* Zr4W5Mo3 in R-3m: DFT (r2SCAN) energy of formation -0.13 eV per atom
* C4H12N2NiO6S2 in P21/c: r2SCAN+rVV10 rms displacement at 298 K (Ni, a) 0.100 Å, rms displacement at 298 K (Ni, b) 0.113 Å, rms displacement at 298 K (Ni, c) 0.109 Å, rms displacement at 298 K (C, a) 0.126 Å, rms displacement at 298 K (C, b) 0.117 Å, rms displacement at 298 K (C, c) 0.136 Å
* Zn₄BeS₅ in I-4m2, No. 119, conduction electrons: r2SCAN + SOC Seebeck coefficient at 600 K (doping 1e+18 per cm³) -402 μV/K, Seebeck coefficient at 600 K (doping 1e+19 per cm³) -212 μV/K, Seebeck coefficient at 600 K (doping 1e+20 per cm³) -77 μV/K
* trinickel phosphide (Ni₃P) in P4₂/n, No. 86: DFT (r2SCAN) states at the Fermi level 0.57 per eV per atom
* Cu₂MnTi₃Se₈ in R-3m, No. 166: DFT (r2SCAN) energy of formation -1.01 eV per atom
* HfZrInGa in P4mm, No. 99: DFT (r2SCAN) energy of formation -0.44 eV per atom
* Gd₄B₄O₁₁F₂ in C2/c, No. 15: DFT (r2SCAN) elastic constant (C44) 64.3 GPa, elastic constant (C55) 63.7 GPa, elastic constant (C66) 73.4 GPa, elastic constant (C15) -17.7 GPa, elastic constant (C25) -9.5 GPa, elastic constant (C35) 1.9 GPa
* NiTeO3 in R-3, start: HSE06: spin-polarised G₀W₀@HSE06 margin from the conduction edge up to the lowest empty d level by G0W0 from HSE06 0.53 eV